DFT results

crystal  symmetry  method  remark  ω_max(Γ) [1/cm]
SrMgZnIn2  I-4m2  DFT (PBEsol)  without LO-TO splitting  225
Pt4NiCd  No. 123  r2SCAN meta-GGA  without LO-TO splitting  241
Y2Mn2CoNiGe4  C222  MACE-MPA-0 (machine-learned potential)  without LO-TO splitting  252
PbSnSSe  R3m  PET-OMAD-S (machine-learned potential)  without LO-TO splitting  214